ZnCd7Te8 in F-43m, point defect Mg(i) by r²SCAN+rVV10 (remark: with one Cd atom pushed out of its site, with the framework broken) -> single-atom magnesium binding energy in the host -0.84 eV